Task: estimate the r2SCAN meta-GGA result for YV3O6 (space group C2/m).
Answer: density 4.75 g cm⁻³, E_hull (compound itself excluded from the hull) 52 meV/atom and crystal binding energy relative to isolated atoms 6.44 eV per atom

Task: estimate the r²SCAN+U result for Ni2Ge3O8 (space group C2/m).
Answer: density 5.79 g cm⁻³ and E_hull (compound itself excluded from the hull) 78 meV/atom